First-principles data

formula & symmetry & functional & result \\
\hline
Ca3Ni2O12V3 & I-42d, #122 & r2SCAN+U & energy above the convex hull 0.0 meV/atom; ρ_calc 4.08 g/cm^3 \\
As2ScY & R-3m, #166 & DFT-r2SCAN & interband part of Im ε(ω) at a photon energy of 0.5 eV 2.2; interband part of Im ε(ω) at a photon energy of 0.75 eV 0.31; interband part of Im ε(ω) at a photon energy of 1 eV 3.0; interband part of Im ε(ω) at a photon energy of 1.25 eV 14; interband part of Im ε(ω) at a photon energy of 1.5 eV 15; interband part of Im ε(ω) at a photon energy of 2 eV 12 \\